HSE06+SOC predicts that holes in cubic CuCo$_{4}$GaS$_{8}$ (space group F-43m) has a max. power factor/τ (T = 300 K) of 14 ×10¹⁰ W/(m K² s), a max. power factor/τ (T = 600 K) of 39 ×10¹⁰ W/(m K² s) and a max. power factor/τ (T = 900 K) of 60 ×10¹⁰ W/(m K² s).